Calculations on TiMo₃CN (space group Imm2) with SevenNet-0 (machine-learned potential) (remark: without LO-TO splitting) yield a top zone-centre optical mode of 585 cm⁻¹.
With PBEsol, we obtain for Sc3IrIn2Al3 (space group P-62m) (remark: without LO-TO splitting) a top zone-centre optical mode of 370 cm⁻¹.
With MACE-MPA-0 (machine-learned potential), we obtain for SrCoSeO₆ (space group P312) (remark: without LO-TO splitting) a top zone-centre optical mode of 607 cm⁻¹.
Calculations on gallium(III) oxide (space group Pbcn) ((010) biaxial strain, ε = +0.5%) with r2SCAN (remark: without LO-TO splitting) yield a top zone-centre optical mode of 727 cm⁻¹. When unstrained Ga2O3 (β, C2/m) is measured, the highest zone-centre phonon is 772 cm⁻¹ (298 K, Ag(10), highest Raman-active mode).